First-principles data

When the (001) surface of Sc3CuO [Cmcm] (ending in half a plane of O over Sc) is calculated with DFT (r2SCAN), the mean tensile surface stress (τ11 + τ22)/2 is -0.7 N/m.

We ran DFT (r2SCAN) on the (211) facet of Sb1 Sn1 Ta6 [Pm-3] (terminated by 2 Ta, with Ta2SnSb beneath) and found that its mean tensile surface stress (τ11 + τ22)/2 is 1.7 N/m.

When the (103) facet of Ca1 Si2 Zn2 [I4/mmm] (Zn-terminated, with Si beneath) is calculated with DFT (r2SCAN), the mean tensile surface stress (τ11 + τ22)/2 is 2.4 N/m.

When the (010) surface of CsAgBr2 [Cmcm] (ending in Br over Cs) is calculated with r2SCAN+rVV10, the mean tensile surface stress (τ11 + τ22)/2 is 0.2 N/m.

We ran DFT (r2SCAN) on the (110) facet of bcc V (V-terminated, with V beneath) and found that its mean tensile surface stress (τ11 + τ22)/2 is 1.5 N/m.

We ran DFT (r2SCAN) on the (010) facet of Ca1 O6 V4 [Cmcm] (terminated by 2 O, with O beneath) and found that its mean tensile surface stress (τ11 + τ22)/2 is 1.0 N/m.

We ran DFT (r2SCAN) on the (101) facet of Ir1 Sb1 Sm1 [Pnma] (Sm-terminated, with SmIr beneath) and found that its mean tensile surface stress (τ11 + τ22)/2 is 0.2 N/m.

We ran DFT (r2SCAN) on the (001) surface of Mg5In3 [Fmmm] (ending in half a plane of MgIn over 2 Mg) and found that its mean tensile surface stress (τ11 + τ22)/2 is 0.8 N/m.

When the (10-11) facet of NiAs-type TiS (terminated by a half layer of Ti, with S beneath) is calculated with DFT (r2SCAN), the mean tensile surface stress (τ11 + τ22)/2 is -0.1 N/m.

When the (100) facet of P4 Zr7 [C2/m] (Zr-terminated, with Zr and ZrP beneath) is calculated with DFT (r2SCAN), the mean tensile surface stress (τ11 + τ22)/2 is 2.9 N/m.

We ran DFT (r2SCAN) on the (113) facet of In8 Ir1 Y2 [P4/mmm] (terminated by 2 In, with YIn beneath) and found that its mean tensile surface stress (τ11 + τ22)/2 is 1.9 N/m.

When the (110) facet of L21 YAg2In (YAg2In-terminated, with YAg2In beneath) is calculated with DFT (r2SCAN), the mean tensile surface stress (τ11 + τ22)/2 is 1.7 N/m.

When the (10-10) facet of O1 Ti6 [P-31c] (Ti4O-terminated, with 4 Ti beneath) is calculated with DFT (r2SCAN), the mean tensile surface stress (τ11 + τ22)/2 is 2.9 N/m.

We ran r2SCAN+rVV10 on the (10-10) facet of Au1 Eu1 Sb1 [P6_3/mmc] (terminated by a half layer of Eu, with AuSb beneath) and found that its mean tensile surface stress (τ11 + τ22)/2 is -0.1 N/m.

We ran DFT (r2SCAN) on the (101) surface of ZrFeSi [Pnma] (ending in ZrSi over Zr) and found that its mean tensile surface stress (τ11 + τ22)/2 is 0.6 N/m.

We ran DFT (r2SCAN) on the (100) surface of Pr3Mn4Sn4 [Immm] (ending in Pr3Mn4Sn4 over Pr3Mn4Sn4) and found that its mean tensile surface stress (τ11 + τ22)/2 is 0.9 N/m.

We ran DFT (r2SCAN) on the (10-10) surface of C40 VSi2 [P6222] (ending in half a plane of V over 2 Si) and found that its mean tensile surface stress (τ11 + τ22)/2 is 1.3 N/m.

We ran r2SCAN+rVV10 on the (101) facet of La2 Ni1 Sb1 [Pnma] (Sb-terminated, with La beneath) and found that its mean tensile surface stress (τ11 + τ22)/2 is 0.5 N/m.

We ran DFT (r2SCAN) on the (111) facet of O4 Sn2 Ti1 [P4_2/mbc] (O-terminated, with O (out of SnO), Sn (out of SnO) and Sn beneath) and found that its mean tensile surface stress (τ11 + τ22)/2 is 0.1 N/m.

When the (101) facet of Ag1 In1 S4 Sb1 [Imma] (terminated by a half layer of Sb, with Ag beneath) is calculated with DFT (r2SCAN), the mean tensile surface stress (τ11 + τ22)/2 is 0.4 N/m.

We ran DFT (r2SCAN) on the (001) facet of Ba3 Cl2 In2 O5 [I4/mmm] (Cl-terminated, with Ba beneath) and found that its mean tensile surface stress (τ11 + τ22)/2 is 0.4 N/m.

When the (10-11) facet of Mo2 Nb2 W3 [R-3m] (Nb-terminated, with Mo beneath) is calculated with DFT (r2SCAN), the mean tensile surface stress (τ11 + τ22)/2 is 2.8 N/m.

When the (102) surface of WGe2 [Pnma] (ending in Ge over Ge and Ge) is calculated with DFT (r2SCAN), the mean tensile surface stress (τ11 + τ22)/2 is 3.2 N/m.

We ran DFT (r2SCAN) on the (201) facet of Cd1 Ge2 Nd2 [P4/mbm] (Ge-terminated, with Nd beneath) and found that its mean tensile surface stress (τ11 + τ22)/2 is 1.1 N/m.

When the (101) facet of Rh2 Sc1 Si2 [I4/mmm] (terminated by a half layer of Sc, with Rh beneath) is calculated with DFT (r2SCAN), the mean tensile surface stress (τ11 + τ22)/2 is 0.1 N/m.

When the (001) surface of Y3Ru [Pnma] (ending in 2 Y over Y) is calculated with DFT (r2SCAN), the mean tensile surface stress (τ11 + τ22)/2 is 1.3 N/m.

When the (10-2) facet of Sc2 Te3 [P2_1/m] (Te-terminated, with ScTe beneath) is calculated with r2SCAN+rVV10, the mean tensile surface stress (τ11 + τ22)/2 is 0.4 N/m.

When the (010) facet of Co4 Ir5 [Immm] (terminated by Ir (out of Co2Ir), with 2 Co (out of Co2Ir), 3 Ir, Co2Ir, Co2Ir and 3 Ir beneath) is calculated with DFT (r2SCAN), the mean tensile surface stress (τ11 + τ22)/2 is 1.7 N/m.

When the (112) facet of Ag2 La1 Si2 [I4/mmm] (Si-terminated, with LaAg2 beneath) is calculated with DFT (r2SCAN), the mean tensile surface stress (τ11 + τ22)/2 is 0.8 N/m.

We ran DFT (r2SCAN) on the (001) facet of Mn1 Rh1 Si1 [Pnma] (Mn-terminated, with Si beneath) and found that its mean tensile surface stress (τ11 + τ22)/2 is 0.3 N/m.

We ran r2SCAN+rVV10 on the (210) surface of Ba2Sr2Bi2O [I4/mmm] (ending in Ba2Sr2Bi2O over Ba2Sr2Bi2O) and found that its mean tensile surface stress (τ11 + τ22)/2 is 0.2 N/m.

We ran r2SCAN+rVV10 on the (100) facet of Ba1 Bi2 S1 Sc2 [P4/mmm] (terminated by a half layer of ScBi2, with BaScS beneath) and found that its mean tensile surface stress (τ11 + τ22)/2 is 0.9 N/m.